Task: estimate the r2SCAN result for Zr<sub>5</sub>NbN<sub>5</sub> in C2/m.
Answer: unit cell volume (Z = 2) 283.5 Å³

Task: estimate the WC result for rubidium dibromoiodide in P6<sub>3</sub>/mmc.
Answer: volume of the conventional unit cell (8 atoms) 433.2 Å³